r2SCAN+D3(BJ) gives tetragonal ZnSeO₄ (No. 88) a cell volume of 274.7 Å³, a number of formula units Z of 4 and a volume per atom of 11.45 Å³.
DFT (PBEsol) gives tetragonal cerium lanthanum iron germanide CeLaFe₂Ge₂ (No. 99) a unit cell volume (6 atoms) of 114.5 Å³.
DFT (PBEsol) gives langasite-type Sr₃Ga₂Ge₄O₁₄ a conventional cell volume (Z = 1) of 296.9 Å³.
PET-OMat-S (machine-learned potential) gives hexagonal barium gold germanide BaAuGe (No. 187) a cell volume V (3 atoms) of 86.51 Å³.